[DFT-PBEsol] B1 MgO: cell volume V = 74.61 Å³, number of formula units Z = 4
[MACE-MPA-0+D3(BJ) (machine-learned potential)] BiBr₃ (P3̄1m): unit cell volume (8 atoms) = 285.3 Å³
[r²SCAN+rVV10] C₉H₁₄AgN₃O₅ (P1̄): conventional cell volume = 574.7 Å³, number of atoms in the cell = 64
[r²SCAN+D4] Li₂CdGe (P6₃/mmc): cell volume V = 146.1 Å³, number of formula units Z = 2
[r²SCAN+U] FeScF6 (R-3): cell volume (hexagonal axes) = 335.3 Å³, number of formula units Z = 3
[DFT-r2SCAN] NaAlTe₂ (I4̄2d): unit cell volume = 541.4 Å³, number of formula units Z = 4, volume per atom = 33.84 Å³
[DFT-PBE] NaLiBa2F6 (Fm-3m): unit cell volume = 568.4 Å³, number of formula units Z = 4
[DFT-r2SCAN] Mg₅S₃Te₂ (R3m): volume of the unit cell (hexagonal axes) = 802.9 Å³, number of formula units Z = 3
[DFT-PBE] Ni₄Ga₂AlB₂ (P4/mmm): volume of the conventional unit cell (18 atoms) = 194.0 Å³
[DFT-r2SCAN] CsRb₂AgF₆ (P2₁/c): cell volume V = 415.6 Å³, number of formula units Z = 2
[BLYP] Sc4CSe2S (Cmmm): unit cell volume (Z = 2) = 303.7 Å³
[r²SCAN+rVV10] HgIn₂Sn₂ (P2₁/m): cell volume = 262.9 Å³, number of formula units Z = 2, volume per atom = 26.29 Å³
[r²SCAN+rVV10] Cs₂SiAs₂ (P4₂/mcm): volume of the conventional unit cell (Z = 2) = 349.8 Å³, volume per atom = 34.98 Å³
[DFT-r2SCAN] Sc₂O₃ (R3̄c): volume of the unit cell (hexagonal axes, 30 atoms) = 349.8 Å³
[DFT-PBEsol] Al₆N₃PAs₂ (P3m1): volume of the conventional unit cell = 373.5 Å³, number of atoms in the cell = 24
[DFT-r2SCAN] HfPt₂Cu (Pmmn): unit cell volume (Z = 2) = 123.9 Å³